BaCdS2O8 (P-1) | MACE-MPA-0 (machine-learned potential) | volume of the unit cell (Z = 1) 171.1 Å³
Ag6Al5Si6BO24 (P1) | HSE06 | volume of the unit cell (Z = 1) 733.3 Å³
CoAl (P213) | EAM (force field) | volume of the unit cell 111.7 Å³ | number of formula units Z 4
Sr2TeO5 (Pna2_1) | r²SCAN | volume of the unit cell 447.7 Å³ | number of formula units Z 4
Li2Hf(CN2)3 (R-3c) | r²SCAN | volume of the unit cell (hexagonal axes, 72 atoms) 825.1 Å³ | volume per atom 11.46 Å³
Li6Mg3CrGe2O12 (Pm) | r²SCAN+U | volume of the unit cell 516.0 Å³ | number of atoms in the cell 48 | volume per atom 10.75 Å³
Ge2SbGaTe5 (P3m1) | LDA | volume of the unit cell 245.2 Å³ | number of atoms in the cell 9 | volume per atom 27.25 Å³
Ba4Ge3S9Cl2 (P6_3) | r²SCAN+rVV10 | volume of the unit cell (Z = 2) 1000 Å³ | volume per atom 27.78 Å³